Formula	Symmetry	Functional	Result
K<sub>2</sub>PuSbTe<sub>4</sub>	#10	r2SCAN+rVV10 shifted to the HSE06 gap	refractive index at 589 nm (along b) 2.88; refractive index at 589 nm (perpendicular to the ab plane) 2.89; refractive index at 589 nm (along a) 3.54
Li<sub>2</sub>LaTbO<sub>2</sub>Se<sub>2</sub>	#99	r2SCAN shifted to the HSE06 gap	refractive index at 589 nm (across c) 2.38; refractive index at 589 nm (along c) 2.28
yttrium ruthenium oxide (YRuO<sub>4</sub>)	#14	r2SCAN shifted to the HSE06 gap	refractive index at 589 nm (at 5° from a) 3.15; refractive index at 589 nm (along b) 3.42; refractive index at 589 nm (nearly perpendicular to the ab plane) 3.58
C12H12N10O10S2Zn	P-1	r2SCAN+rVV10 shifted to the HSE06 gap	refractive index at 589 nm (at 25° from a) 1.61; refractive index at 589 nm (at 29° from b) 1.72; refractive index at 589 nm (at 56° from c) 1.81
barium strontium zinc selenide (BaSrZnSe<sub>3</sub>)	#62	r2SCAN+rVV10 shifted to the HSE06 gap	refractive index at 589 nm (along a) 2.49; refractive index at 589 nm (along b) 2.53; refractive index at 589 nm (along c) 2.50
potassium sodium zinc chloride (KNaZnCl<sub>4</sub>)	#11	r2SCAN+rVV10 shifted to the HSE06 gap	refractive index at 589 nm (along b) 1.65; refractive index at 589 nm (at 17° from c) 1.66; refractive index at 589 nm (at 34° from a) 1.66
KBaTaO4	I4mm	r2SCAN shifted to the HSE06 gap	refractive index at 589 nm (across c) 1.98; refractive index at 589 nm (along c) 2.05
Rb3Tl3MgBr8	R-3m	r2SCAN+rVV10 shifted to the HSE06 gap	refractive index at 589 nm (across c) 1.84; refractive index at 589 nm (along c) 1.88
K<sub>2</sub>Al<sub>2</sub>Sb<sub>2</sub>O<sub>7</sub>	#164	r2SCAN shifted to the HSE06 gap	refractive index at 589 nm (across c) 1.83; refractive index at 589 nm (along c) 1.75
Cr<sub>2</sub>NbV<sub>3</sub>(PO<sub>4</sub>)<sub>6</sub>	#1	r2SCAN+U shifted to the HSE06 gap	refractive index at 589 nm (at 65° from b) 1.84; refractive index at 589 nm (at 11° from c) 1.87; refractive index at 589 nm (at 28° from b) 1.94
SmGdO<sub>2</sub>Cl<sub>2</sub>	#99	r2SCAN shifted to the HSE06 gap	refractive index at 589 nm (across c) 2.00; refractive index at 589 nm (along c) 1.96
thallium strontium rhodium fluoride (TlSrRhF<sub>6</sub>)	#74	r2SCAN shifted to the HSE06 gap	refractive index at 589 nm (along a) 1.73; refractive index at 589 nm (along b) 1.69; refractive index at 589 nm (along c) 1.69
rubidium potassium vanadium bromide (RbKV<sub>2</sub>Br<sub>8</sub>)	#148	r2SCAN+U+rVV10 shifted to the HSE06 gap	refractive index at 589 nm (across c) 1.84; refractive index at 589 nm (along c) 1.83
RbLiTeCl<sub>6</sub>	#149	r2SCAN+rVV10 shifted to the HSE06 gap	refractive index at 589 nm (across c) 2.03; refractive index at 589 nm (along c) 2.00
potassium molybdenum fluoride (KMoF<sub>6</sub>)	#71	r2SCAN+U shifted to the HSE06 gap	refractive index at 589 nm (along a) 1.43; refractive index at 589 nm (along b) 1.44; refractive index at 589 nm (along c) 1.43
α-Mn2V2O7	P-1	r2SCAN+U shifted to the HSE06 gap	refractive index at 589 nm (at 52° from b) 2.37; refractive index at 589 nm (at 33° from c) 2.62; refractive index at 589 nm (at 38° from a) 2.72
zinc rhodium fluoride (ZnRhF<sub>7</sub>)	#74	r2SCAN shifted to the HSE06 gap	refractive index at 589 nm (along a) 1.92; refractive index at 589 nm (along b) 2.02; refractive index at 589 nm (along c) 2.05